First-principles data

With r2SCAN+rVV10, we obtain for CrPdTe₄ (P2/m, monoclinic) (orbitals: Cr Pd Te) a depth of the highest occupied state below the vacuum level in an isolated layer of 5.22 eV, a vacuum-level shift from one side of a freestanding layer to the other of 0.00 eV, a theoretical band gap increase from bulk to freestanding monolayer of 0.00 eV, a 2D magnetization M_2D of a freestanding layer of 0 μB per nm² and an energy of exfoliation of 29.9 meV/Å².
With DFT (r2SCAN), we obtain for Sn₄Ir₄Ba₃ (I-43m, cubic) a dip position in the reflection spectrum of 550 nm and a R_min at the reflectivity dip of 41 %.
Calculations on TaNb2Os3Rh6 (C2/m) with DFT (r2SCAN) yield a crystal density of 14.76 g/cc, an average nearest-neighbor distance ⟨d_NN⟩ of 2.727 Å, a cell length a of 9.545 Å, a b of 5.458 Å, a lattice parameter c of 6.718 Å and a β (conventional cell) of 90.79 degrees.
Calculations on Ga₄ZnAs₄S (R3m, rhombohedral) with the study of doping limits (r2SCAN, against HSE06's band edges) yield an n-type doping limit below the conduction band minimum of 0.38 eV, a p-type doping limit relative to the valence band maximum of -0.38 eV and a larger of the doping-limit offsets E_C − E_lim(n) and E_lim(p) − E_V of 0.38 eV.
With DFT (r2SCAN), we obtain for CdAs (Pbca, orthorhombic) a static dielectric constant κ of 28.3.
With DFT (r2SCAN), we obtain for the (010) surface of BaAg2CuV2O8 (P-1) (ending in O over O, Ag and AgVO) a theoretical band gap energy at the crystal face of 0.91 eV.
Calculations on MgHgO2 (R-3m) with DFT (r2SCAN) yield a theoretical minimum direct band gap of 2.791 eV.
With r2SCAN+U, we obtain for MnP₂O₈ (C2/c, monoclinic) an E above hull of 128 meV atom⁻¹ and a crystal density of 2.98 g/cc.
Calculations on Cu₂LuCa₂Si₂S (R-3m, rhombohedral) with DFT (r2SCAN) yield a volume of 19.9 Å³/atom.
With AMSET without the carriers' screening of phonons (r2SCAN's bands fitted to HSE06's, with spin-orbit coupling), we obtain for GeSbTe (P3m1, trigonal) (temperature: 300, bands: hse06, carriers: electrons, doping: 19) a Seebeck coefficient calculated with AMSET at room temperature and an electron concentration of 10¹⁹ cm⁻³ of -202 μV/K, an n-type PF_max at room temperature (AMSET, best axis) of 78.3 μW/(cm K²) and an n-type power factor anisotropy at room temperature (AMSET, best-axis peak over worst-axis value at the same doping) of 1.3.
With DFT (r2SCAN), we obtain for In₃PtIr₂Y₃ (P-62m, hexagonal) a R at λ = 450 nm of 53 %, a R at λ = 550 nm of 45 %, a R at λ = 633 nm of 45 % and a R at λ = 650 nm of 49 %.
Calculations on Nb₂BaXe₅F₂₂ (Fmmm, orthorhombic) with DFT (r2SCAN) yield a shortest Nb–F bond length of 1.90 Å, a shortest Xe–F bond length of 2.01 Å and a shortest Ba–F bond length of 2.76 Å.
Calculations on MoHf₂N (Immm, orthorhombic) with hybrid DFT (HSE06) yield a lowest zone-center optical phonon frequency (negative if imaginary) of 98.85 1/cm.
Calculations on Al₃Ba₂Si (P-6m2, hexagonal) with HISS+SOC yield a theoretical band-gap energy of 0.00 eV.
Calculations on NiTiSrP₂ (I-4m2, tetragonal) with hybrid DFT (HSE06) yield a theoretical band-gap energy of 0.46 eV.
Calculations on LaPdPtSi (P4/nmm) with DFT (r2SCAN) yield a free-carrier plasma frequency of 4.47 eV, an rms electron group velocity at E_F of 5.76 ×10⁵ m/s, an interconnect figure of merit ρλ of 14.6 ×10⁻¹⁶ Ω m², a lowest Drude plasma frequency of 4.30 eV, a maximum Drude plasma frequency of 4.56 eV and a ρ × λ (best axis) of 13.4 ×10⁻¹⁶ Ω m².
Calculations on K2MnF5·H2O (P21/m) with r2SCAN+U yield a stiffness coefficient c46 of 2.8 GPa.
With r2SCAN + spin-orbit coupling, we obtain for free holes in α-strontium metasilicate (remark: The holes are so heavy that they may hop rather than move in bands, which the calculation assumes) a thermopower at 900 K for a doping level of 1e+18 cm⁻³ of 845 μV/K, a thermopower at 900 K for a doping level of 1e+19 cm⁻³ of 646 μV/K, a thermopower at 900 K for a doping level of 1e+20 cm⁻³ of 448 μV/K and a thermopower at 900 K for a doping level of 1e+21 cm⁻³ of 250 μV/K.
Calculations on Sr₂TiO₉P₂ (Cc, monoclinic) (at a temperature of 300 K) with DFT (r2SCAN) yield a third-order anharmonic force in classically sampled thermal configurations as a percent of the harmonic force of 13, a four-phonon scattering as a percentage of all scattering of heat-carrying phonons of 12 and a Wigner coherence term as a percentage of total κ_L of 25.
With DFT-LDA, we obtain for RbNaAuSb (Ama2) a volume of 29.7 Å³/atom.
Calculations on Pd₄MnLa₂Ge₃ (P-4m2, tetragonal) with DFT (r2SCAN) yield an average volume of lanthanum atoms by Bader partitioning of 21.8 Å^3, an average volume of manganese atoms by Bader partitioning of 13.9 Å^3, an average volume of palladium atoms by Bader partitioning of 20.9 Å^3 and an average volume of germanium atoms by Bader partitioning of 18.2 Å^3.
Calculations on Cu₂MgSrAs₂ (P-3m1, trigonal) with PET-MAD-S 1.6 (machine-learned potential) yield a lowest zone-center optical phonon frequency (negative if imaginary) of 65.29 1/cm.
With r2SCAN+rVV10, we obtain for hexagonal CaIn₂P₂(10-10) grown on cubic CsAu(110) a work of separation per unit area of 0.57 J/m^2, a minimum distance across the interface d_min of 2.75 Å and an interface dipole potential step ΔV of 1.57 eV.
Calculations on a neutral hydrogen interstitial defect in YB (Cmcm, orthorhombic) (36-site supercell) with DFT (r2SCAN) yield a maximum host-atom displacement of 0.087 Å.